DFT results

- V$_{6}$PtHgBa$_{10}$O$_{24}$ (space group P3), temperature: 300: Boltzmann equation in r²SCAN+U average lattice thermal conductivity at 300 K (r2SCAN+U) 0.58 W/(m·K), minimum over directions of the lattice thermal conductivity κ$_{l}$ at 300 K from Boltzmann transport using r2SCAN with a Hubbard U correction 0.53 W/(m·K), ratio of maximum to minimum directional lattice thermal conductivity at 300 K from the Boltzmann transport equation with r2SCAN+U 1.30, average phonon linewidth-to-frequency ratio at 300 K from the Boltzmann transport equation with r2SCAN+U 6.34 %, relative contribution of phonon coherences to the lattice thermal conductivity at 300 K (BTE, r2SCAN+U) 53.04 %
- CuCsO (space group I4/mmm), temperature: 300: Boltzmann equation in r²SCAN+U average lattice thermal conductivity at 300 K (r2SCAN+U) 1.26 W/(m·K), minimum over directions of the lattice thermal conductivity κ$_{l}$ at 300 K from Boltzmann transport using r2SCAN with a Hubbard U correction 1.21 W/(m·K), ratio of maximum to minimum directional lattice thermal conductivity at 300 K from the Boltzmann transport equation with r2SCAN+U 1.12, average phonon linewidth-to-frequency ratio at 300 K from the Boltzmann transport equation with r2SCAN+U 4.20 %, relative contribution of phonon coherences to the lattice thermal conductivity at 300 K (BTE, r2SCAN+U) 12.00 %